Task: estimate the r²SCAN result for Ni3Pd3S8 (nickel palladium sulfide) in R-3m, #166.
Answer: nearest-neighbour Ni–S distance 2.29 angstrom and nearest-neighbour Pd–S distance 2.33 angstrom

Q: What does r²SCAN give for the largely disordered La3W/a-HfO2 interface (remark: a learned potential made the glass; this method failed its lab check)?
A: The effective work function (EWF) is 3.367 eV.